First-principles data

In5PdZr in #123, Pt_{Pd} defect, substitution level 1/4 by DFT-LDA -> electronic DOS in a window of about ±0.4 eV centered on the Fermi energy 0.496 states/eV per atom
Al3Hf2Ir in #194, (10-10) surface plane, 13.5 Å thick by GGA-PBEsol -> electronic DOS in a window of about ±0.2 eV centered on the Fermi energy 0.869 states/eV per atom
CEu2GeO7 in #2 by r²SCAN -> mean Bader charge on europium atoms 2.18 e, mean Bader charge on germanium atoms 2.44 e, mean Bader charge on carbon atoms 2.39 e, mean Bader charge on oxygen atoms -1.31 e
BPdPt in #43 by r²SCAN -> ρλ product along the least favorable axis 25.2 ×10⁻¹⁶ Ω m²
ZnSiAsP in I212121, (110) surface, ending in ZnSiP2 over ZnSiAs2, from the bulk band edges by r²SCAN -> E_vac − E_VBM 5.42 eV
a-InGaZnO (atomic ratio In:Ga:Zn:O = 14.3:14.3:14.3:57.1), Ce dopant on an In site by HSE (remark: this method failed its lab check; a learned potential made the glass) -> standard deviation of the (+1/0) charge transition level above the VBM across sites 0.24 eV
spinel cadmium selenochromite in #227 by r²SCAN -> μ_Cr 2.96 μ_B, μ_Se -0.10 μ_B
Hf3N6Ta2 in #164 by r²SCAN -> cell volume per atom 12.1 Å3/atom
FeNaO3Rb2 in #67 by HSE -> calculated direct gap E_g^dir 4.14 eV
a-Si0.53Al0.47O0.901N0.576 by r²SCAN+rVV10 (remark: a learned potential made the glass) -> harmonic vibrational heat capacity per unit mass at 100 K 0.207 J/g·K, harmonic vibrational heat capacity per unit mass at 150 K 0.370 J/g·K, harmonic vibrational heat capacity per unit mass at 200 K 0.515 J/g·K, harmonic vibrational heat capacity per unit mass at 250 K 0.638 J/g·K, harmonic vibrational heat capacity per unit mass at 300 K 0.740 J/g·K, harmonic vibrational heat capacity per unit mass at 400 K 0.888 J/g·K
a-(Bi2O3)0.163(TeO2)0.837 by r²SCAN+rVV10 (remark: a learned potential made the glass) -> density 6.324 g/cm3, elastic modulus 40.632 GPa, average cation CN 4.493, mean bond distance 2.103 Å, formation energy per atom -1.173 eV atom⁻¹
Cu6NbSe8Ta in #216, F_{Se} defect, crystallographic site 16e at (0.12, 0.12, 0.12), synthesis conditions most favoring the defect by r²SCAN with HSE06 band edges -> defect formation energy ΔH_D,q (q = +1, E_F = E_V) 1.00 eV, defect formation energy ΔH_D,q (q = -1, E_F = E_V) 4.82 eV
strontium metagermanate (SrGeO3) in #19 by r²SCAN -> ΔE_hull 38 meV atom⁻¹, E_coh 5.32 eV atom⁻¹, density 4.61 g/cm3 [experiment: SrGeO3 (triclinic, P-1): density = 4.47 g/cm³ (direct density measurement)]
HfO8Zr3 in #2, conduction-band electrons by HSE06 + spin-orbit coupling -> thermopower S with 1e+18 carriers/cm³ at 900 K -737 uV/K, thermopower S with 1e+19 carriers/cm³ at 900 K -539 uV/K, thermopower S with 1e+20 carriers/cm³ at 900 K -342 uV/K, thermopower S with 1e+21 carriers/cm³ at 900 K -158 uV/K
Ga2ZrBr4Cl2 in C2/m by r²SCAN+rVV10 -> hole effective mass m_h* at 18° from the (001) normal 0.78 m₀, m_h at 18° to [100] 2.0 m₀, hole effective mass along b 2.8 m₀
Ba4BiPS in #107 by GGA-PBEsol -> hole effective mass (harmonic mean over directions) 0.585 m₀
Ge4Mg3Sr2Zn in #115 by r²SCAN -> average interband dielectric loss factor ε″ over the 800–2500 nm band 7.8
NbNi2 in #63 by SevenNet-0 (machine-learned potential) -> G_VRH 36.50 GPa, Young's modulus (Voigt–Reuss–Hill average) 103.3 GPa, ν_VRH 0.415, isotropic aggregate V_P 5.316 km/s, S-wave velocity of the polycrystalline material 2.024 km/s, Debye temperature derived from elastic moduli 290.2 K
GeRaTe4Tl2 in #114, (110) surface plane by r²SCAN (remark: may be polar) -> surface energy γ 0.33 J/m²
BiGaO3 in #8, pressure: 3 GPa by r²SCAN -> lowest optical phonon frequency at Γ (imaginary shown as negative) 77.78 cm-1, average electronic part of the relative permittivity 5.198, static refractive index n(0) averaged over directions 2.280
NiTh(PO4)2 in P-3m1 by r²SCAN+U shifted to the HSE06 gap -> ordinary refractive index at 589 nm 1.77, RI at 589 nm (along c) 1.79
Mg2Si in Pnma, Mg migration by the interstitial mechanism, path: the easiest by r²SCAN on a learned potential's paths -> migration energy barrier 0.11 eV
CsRbSeSnTe2 in #12 by r²SCAN+rVV10 -> absolute value of eQV_zz/h at the rubidium nucleus 6.59 MHz, highest zero-field quadrupole resonance frequency of the Rb nuclei 3.30 MHz, V_zz(Sn) -11.1 ×10²¹ V/m², (V_xx − V_yy)/V_zz at the Sn site 0.83, V_zz(Se) 37.3 ×10²¹ V/m², (V_xx − V_yy)/V_zz at the Se site 0.15
M'-yttrium orthotantalate in #13, conduction-band electrons by r²SCAN + spin-orbit coupling -> peak relaxation-time-normalized power factor at 300 K 11 ×10¹⁰ W/(m K² s), peak relaxation-time-normalized power factor at 600 K 22 ×10¹⁰ W/(m K² s), peak relaxation-time-normalized power factor at 900 K 28 ×10¹⁰ W/(m K² s)
Cu2O5Ru in #12 by HSE -> calculated bandgap energy 1.78 eV
GdNi4Sn in Cmmm by GGA-PBEsol -> magnetic moment per atom 1.18 μB per atom
monoclinic HfO2 in P21/c, Si on Hf's site next to Si on Hf's site by HSE (remark: some electrons of Si_Hf–Si_Hf(-4) may be the host's own; Si_Hf–Si_Hf(-4) may not be converged; shallow levels aren't counted) -> lowest stable net charge -4 e
As2MnNi7 in #139 by r²SCAN -> heat of formation -0.18 eV atom⁻¹
CsAgSe4 in P212121, (001) surface, 13.9 Å film by r²SCAN -> E_vac − E_VBM 4.18 eV
MgO2Zn in #166 by HSE -> magnetic moment per atom 0.00 μB per atom
B13C2(01-12) [R-3m] on a Hf5Si3(10-10) [P63/mcm] substrate by r²SCAN+rVV10 -> interfacial work of separation 4.88 J/m², minimum distance across the interface d_min 2.21 Å, work function difference (B13C2 minus Hf5Si3) 1.17 eV
Ca2MnN2 in #12 by MACE-MPA-0 (machine-learned potential) (remark: not the ground state) -> heat of formation -0.82 eV atom⁻¹